| Formula | Symmetry | Theory | Result |
|---|---|---|---|
| CrRhSe₄ | C2/m | r2SCAN+rVV10 | net magnetisation M of the isolated layer 2.67 μB per formula unit; monolayer thickness excluding van der Waals radii 3.06 Å; center-to-center distance between adjacent layers in the bulk 5.40 Å; closest interlayer contact distance 3.30 Å |
| NpIClF | R3m | r2SCAN+rVV10 | net magnetisation M of the isolated layer 4 μB per formula unit; monolayer thickness excluding van der Waals radii 3.93 Å; single-layer strain on separation from the parent crystal 0.0 %; center-to-center distance between adjacent layers in the bulk 7.06 Å; closest interlayer contact distance 3.96 Å |